Dy<sub>4</sub>GaSbS<sub>9</sub> (space group Aea2, orthorhombic)
functional: LAK
cell volume: 2742 Å³
number of formula units Z: 8